First-principles data

In4As3Te (space group I-42m) was studied in the bands' velocities (r²SCAN, with PBEsol's spin-orbit correction), where its intraband plasma energy at the r2SCAN level equals 3.51 eV.

InRhU (space group #189) was studied in r²SCAN, where its In-site V_zz equals 1.27 ×10²¹ V/m², its η_Q(In) equals 0.08, its magnitude of the In quadrupole coupling constant equals 23.8 MHz and its frequency of the uppermost In NQR line equals 3.96 MHz.

Sr2BiFeO6 (space group P21/c) was studied in r²SCAN+U, where its Fe rms displacement from equilibrium along a, ⟨u_a²⟩^(1/2), at 298 K equals 0.065 Å, its rms vibrational amplitude of Fe in the b direction at 298 K equals 0.065 Å, its u_rms,∥c(Fe, 298 K) equals 0.064 Å, its O rms displacement from equilibrium along a, ⟨u_a²⟩^(1/2), at 298 K equals 0.089 Å, its rms vibrational amplitude of O in the b direction at 298 K equals 0.095 Å and its u_rms,∥c(O, 298 K) equals 0.091 Å.

Within r²SCAN+rVV10, Np₃ScRb₄Te₈ (space group #166) is found to have a volume magnetization μ_0M of 0.23 T.